## LaNiSn2(110) surface (space group Cmcm)
r2SCAN meta-GGA results
non-dissociative H2 adsorption energy with the r2SCAN functional: -0.14 eV